| crystal | symmetry | theory | result |
|---|---|---|---|
| monoclinic W<sub>2</sub>BaO<sub>6</sub> | C2/m | Boltzmann equation in r2SCAN+U | κ<sub>C</sub>/(κ<sub>P</sub> + κ<sub>C</sub>) at T = 300 K (r2SCAN+U phonon BTE) 6.11 %; mean relative phonon linewidth at 300 K (BTE, r2SCAN+U) 2.30 % |
| trigonal VMg<sub>2</sub>O<sub>3</sub> | P-3m1 | Boltzmann equation in r2SCAN+U | κ<sub>C</sub>/(κ<sub>P</sub> + κ<sub>C</sub>) at T = 300 K (r2SCAN+U phonon BTE) 0.73 %; mean relative phonon linewidth at 300 K (r2SCAN+U) 0.6 % |
| tetragonal Fe<sub>8</sub>MnZn<sub>3</sub>O<sub>16</sub> | P-4m2 | Boltzmann equation in r2SCAN+U | κ<sub>C</sub>/(κ<sub>P</sub> + κ<sub>C</sub>) at T = 300 K (r2SCAN+U phonon BTE) 3.28 %; mean relative phonon linewidth at 300 K (r2SCAN+U) 1.9 % |